Calculated properties

Na2HfGe2O7 (P-1, #2) by DFT-r2SCAN → volume 13.3 Å³ per atom